First-principles data

ordered Rb0.5Cs0.5NaSe0.5S0.5 in Imm2, orthorhombic by vdW-DF2 → volume of the conventional unit cell (24 atoms) 775.9 Å³
Cs3CaH5 in Immm, orthorhombic by r2SCAN+rVV10 → volume of the conventional unit cell 444.2 Å³, number of atoms in the cell 18, volume per atom 24.68 Å³